Calculated properties

## CsRbBr2F2 (I4mm, No. 107), (1 0 0) surface, film 8.3 angstroms in thickness
HISS results
theoretical direct band gap: 3.715 eV

## HfPt4S2Se8, Br-on-Se substitution (Br(Se)) (site 6 of 8) in a sheet, substituted fraction x = 1/16
r²SCAN results
remark: doubtful
workfunction: 4.9 eV

## C16H11ClO (P1), -1% biaxial strain in the (001) plane
CAM-B3LYP results
theoretical direct band gap: 5.765 eV

## KLuBeSe3 (Cmcm, No. 63)
r2SCAN+rVV10 results
electron density-of-states effective mass: 0.61 mₑ
conduction-band effective DOS at 300 K: 1.2e+19 cm⁻³
spacing of the two lowest CBs: 0.41 eV
hole mass: 0.59 mₑ
valence-band density-of-states effective mass: 1.1 mₑ
Nv at 300 K: 3e+19 cm⁻³

## Pb2TeSe4S2 (C2, No. 5)
DFT-LDA results
remark: without LO-TO splitting
top zone-centre optical mode: 226 1/cm

## CuInZrSe3 (Cmcm, No. 63)
HSE results
theoretical smallest direct gap: 0.57 eV
theoretical fundamental gap including spin–orbit effects: 0.57 eV

## Ba2BiFeS5 (Pnma, No. 62)
r2SCAN+rVV10 results
electron density-of-states effective mass: 3.1 mₑ
conduction-band effective DOS at 300 K: 1.4e+20 cm⁻³
CB1–CB2 separation within the CBM spin channel: 0.00 eV
hole mass: 15 mₑ
valence-band density-of-states effective mass: 8.9 mₑ
Nv at 300 K: 6.6e+20 cm⁻³

## TiV5 (C2/m, No. 12)
r²SCAN results
lowest Γ-point phonon frequency excluding acoustic modes (imaginary reported as negative): 125.6 1/cm

## hexagonal NbN(10-10) on a monoclinic Ga2O3(100) substrate
r2SCAN+rVV10 results
remark: this method failed a lab check: work of separation
interface separation energy: 2.27 J/m²

## Ta2Ni3Rh3 (Pmmm, No. 47)
r²SCAN results
Drude plasma frequency: 3.26 eV
r.m.s. Fermi speed: 3.36 ×10⁵ m/s
ρ0λ product: 19.2 ×10⁻¹⁶ Ω m²
minimum plasma frequency: 2.79 eV
Drude plasma energy (maximum over directions): 3.63 eV
ρλ product along the best axis: 14.0 ×10⁻¹⁶ Ω m²

## SrCo4Sb12 (Im-3, No. 204)
r²SCAN results
electric field gradient Vzz at Sr: 0.00 ×10²¹ V/m²
electric field gradient Vzz at Co: -0.96 ×10²¹ V/m²
quadrupole asymmetry parameter for cobalt: 0.00
Co quadrupolar coupling constant CQ (absolute value): 9.74 MHz
highest ν_NQR(Co): 2.09 MHz
electric field gradient Vzz at Sb: -14.7 ×10²¹ V/m²

## Y3Mg4 (I4/mmm, No. 139)
r²SCAN results
imaginary part of the interband dielectric function at 0.5 eV: 47
imaginary part of the interband dielectric function at 0.75 eV: 38
imaginary part of the interband dielectric function at 1 eV: 33
imaginary part of the interband dielectric function at 1.25 eV: 25
imaginary part of the interband dielectric function at 1.5 eV: 24
imaginary part of the interband dielectric function at 2 eV: 15